At the r²SCAN level, C in Pd at 900 K shows a free energy of segregation to grain boundaries of -0.090 eV, a segregation energy at the deepest site of -0.477 eV and a volume added per dissolved atom of 8.588 Å³.